First-principles data

crystal & symmetry & functional & result \\
\hline
tetragonal CaNpRh$_{5}$P$_{2}$ & P4/mmm & r2SCAN & orbital-resolved DOS at E$_{F}$ for Ca 3d (eV⁻¹ per Ca atom) 0.13; orbital-resolved DOS at E$_{F}$ for Np 6d (eV⁻¹ per Np atom) 0.22; orbital-resolved DOS at E$_{F}$ for Np 5f (eV⁻¹ per Np atom) 0.49; orbital-resolved DOS at E$_{F}$ for Rh 4d (eV⁻¹ per Rh atom) 0.34; orbital-resolved DOS at E$_{F}$ for P 3p (eV⁻¹ per P atom) 0.20 \\
monoclinic Ca$_{3}$Ag$_{4}$In$_{7}$ & C2/m & r2SCAN & orbital-resolved DOS at E$_{F}$ for Ca 3d (eV⁻¹ per Ca atom) 0.41; orbital-resolved DOS at E$_{F}$ for Ag 4d (eV⁻¹ per Ag atom) 0.046; orbital-resolved DOS at E$_{F}$ for In 5s (eV⁻¹ per In atom) 0.065; orbital-resolved DOS at E$_{F}$ for In 5p (eV⁻¹ per In atom) 0.40 \\
tetragonal Ti$_{2}$PdCu$_{2}$ & P4/nmm & r2SCAN & orbital-resolved DOS at E$_{F}$ for Ti 3d (eV⁻¹ per Ti atom) 0.66; orbital-resolved DOS at E$_{F}$ for Pd 4d (eV⁻¹ per Pd atom) 0.11; orbital-resolved DOS at E$_{F}$ for Cu 3d (eV⁻¹ per Cu atom) 0.046 \\
orthorhombic CuZn$_{2}$Ga & Cmcm & r2SCAN & orbital-resolved DOS at E$_{F}$ for Cu 3d (eV⁻¹ per Cu atom) 0.12; orbital-resolved DOS at E$_{F}$ for Zn 3d (eV⁻¹ per Zn atom) 0.010; orbital-resolved DOS at E$_{F}$ for Ga 4s (eV⁻¹ per Ga atom) 0.13; orbital-resolved DOS at E$_{F}$ for Ga 4p (eV⁻¹ per Ga atom) 0.36 \\
UAsS & P4/nmm & r2SCAN & orbital-resolved DOS at E$_{F}$ for U 6d (eV⁻¹ per U atom) 0.12; orbital-resolved DOS at E$_{F}$ for U 5f (eV⁻¹ per U atom) 1.20; orbital-resolved DOS at E$_{F}$ for As 4s (eV⁻¹ per As atom) 0.026; orbital-resolved DOS at E$_{F}$ for As 4p (eV⁻¹ per As atom) 0.19; orbital-resolved DOS at E$_{F}$ for S 3p (eV⁻¹ per S atom) 0.041 \\
orthorhombic KGa & Pnma & r2SCAN & orbital-resolved DOS at E$_{F}$ for Ga 4s (eV⁻¹ per Ga atom) 0.016; orbital-resolved DOS at E$_{F}$ for Ga 4p (eV⁻¹ per Ga atom) 0.48 \\
tetragonal PtPb$_{4}$ & P4/nbm & r2SCAN & orbital-resolved DOS at E$_{F}$ for Pt 5d (eV⁻¹ per Pt atom) 0.24; orbital-resolved DOS at E$_{F}$ for Pb 6s (eV⁻¹ per Pb atom) 0.065; orbital-resolved DOS at E$_{F}$ for Pb 6p (eV⁻¹ per Pb atom) 0.43 \\
LaHfIr2Zn & I-4m2 & r2SCAN & orbital-resolved DOS at E$_{F}$ for La 5d (eV⁻¹ per La atom) 0.58; orbital-resolved DOS at E$_{F}$ for La 4f (eV⁻¹ per La atom) 0.074; orbital-resolved DOS at E$_{F}$ for Hf 5d (eV⁻¹ per Hf atom) 0.68; orbital-resolved DOS at E$_{F}$ for Ir 5d (eV⁻¹ per Ir atom) 0.25; orbital-resolved DOS at E$_{F}$ for Zn 3d (eV⁻¹ per Zn atom) 0.012 \\
triclinic Pr$_{7}$C$_{3}$Br$_{10}$ & P$\bar{1}$ & r2SCAN+rVV10 & orbital-resolved DOS at E$_{F}$ for Pr 5d (eV⁻¹ per Pr atom) 0.34; orbital-resolved DOS at E$_{F}$ for C 2p (eV⁻¹ per C atom) 0.006; orbital-resolved DOS at E$_{F}$ for Br 4p (eV⁻¹ per Br atom) 0.024 \\
hexagonal Ti$_{3}$In$_{3}$Al$_{2}$ & P$\bar{6}$2m & r2SCAN & orbital-resolved DOS at E$_{F}$ for Ti 3d (eV⁻¹ per Ti atom) 1.34; orbital-resolved DOS at E$_{F}$ for In 5s (eV⁻¹ per In atom) 0.018; orbital-resolved DOS at E$_{F}$ for In 5p (eV⁻¹ per In atom) 0.12; orbital-resolved DOS at E$_{F}$ for Al 3p (eV⁻¹ per Al atom) 0.14 \\
orthorhombic RbMnUS$_{3}$ & Cmcm & r2SCAN+rVV10 & orbital-resolved DOS at E$_{F}$ for Mn 3d (eV⁻¹ per Mn atom) 0.23; orbital-resolved DOS at E$_{F}$ for U 6d (eV⁻¹ per U atom) 0.30; orbital-resolved DOS at E$_{F}$ for U 5f (eV⁻¹ per U atom) 0.55; orbital-resolved DOS at E$_{F}$ for S 3p (eV⁻¹ per S atom) 0.032 \\
tetragonal Y$_{4}$Ir$_{3}$Cu & P4/mmm & r2SCAN & orbital-resolved DOS at E$_{F}$ for Y 4d (eV⁻¹ per Y atom) 0.43; orbital-resolved DOS at E$_{F}$ for Ir 5d (eV⁻¹ per Ir atom) 0.47; orbital-resolved DOS at E$_{F}$ for Cu 3d (eV⁻¹ per Cu atom) 0.11 \\